Calculated properties

V2CAs (space group P63/mmc, #194) by OFR2 => spin moment of V 0.00 μB
NaV2O4 (space group C2/c, #15) by r²SCAN+rVV10 => spin moment of V 1.15 μB